Simulation summary

geikielite (MgTiO3) in R-3, -4.5% uniaxial strain along [0001] by PBEsol => wavenumber of the lowest-lying optical phonon at the Brillouin zone centre (negative if imaginary) 236.2 cm-1, average lattice thermal conductivity at 300 K 13.72 W/mK, phonon thermal conductivity κ_ph in the plane normal to c at 300 K 14.25 W/mK, lattice thermal conductivity κ_L along c at 300 K 12.67 W/mK, isotropic average of the lattice thermal conductivity tensor at 300 K in the absence of isotopic disorder 13.87 W/mK; vs lab value: unstrained MgTiO3 (R-3): thermal conductivity 6.7 W/(m K) (ceramic, 298 K, 1.7% porosity), thermal conductivity 7.53 W/(m K) (commercial dielectric ceramic grade)
C16H14N4S2 in Pc by r2SCAN+rVV10 => average C Bader charge 0.24 e, average H Bader charge 0.08 e, average N Bader charge -1.28 e, average S Bader charge 0.10 e
Sr3SiO5 in P4/ncc, O 1s core level, reference: IrO2, in space group 136 by r2SCAN => binding energy relative to the valence band maximum 528.81 eV, XPS binding energy shift -1.19 eV, initial-state shift -3.38 eV, final-state contribution to the CLS 2.19 eV
In2GaP3 in P3m1 by r2SCAN => average volume per atom 23.9 A^3/atom
LiAuF4 in C2/c by r2SCAN => E_f -1.92 eV per atom
W6PCl17 in C2 by r2SCAN+U+rVV10 => effective electron mass at 4° to the ab-plane normal 26 m_0, electron effective mass along a direction 4° from [100] 44 m_0
RbFeTe2 in C2/c by r2SCAN+rVV10 => E_f -0.63 eV per atom
Zr12AgZn3 in P4/mmm by r2SCAN => volume-normalised absorption cross-section of a small spherical particle in water over 400–700 nm 16 μm²/μm³, volume-normalised absorption cross-section of a small spherical particle in water over 700–1350 nm 3.8 μm²/μm³